First-principles data

Formula	Space group	Theory	Result
monoclinic ordered BaZn1.5Hg0.5AlGe	C2, No. 5	PET-OMat-S (machine-learned potential)	cell volume V (20 atoms) 467.2 Å³; volume per atom 23.36 Å³
tetragonal CdBi2	I4_122, No. 98	PBEsol	cell volume (Z = 4) 399.5 Å³